First-principles data

LDA run on 2H-TaS2 finished: conventional cell volume = 106.5 Å³, number of atoms in the cell = 6, volume per atom = 17.75 Å³
r2SCAN run on V4Mn5Co in P2/m finished: conventional cell volume (30 atoms) = 379.2 Å³, volume per atom = 12.64 Å³
BLYP run on ordered Ge1.5Sn1.5C in Cm finished: conventional cell volume (16 atoms) = 368.4 Å³
r2SCAN run on TlTcF6 in R-3m finished: conventional cell volume (hexagonal axes, 24 atoms) = 384.0 Å³, volume per atom = 16.00 Å³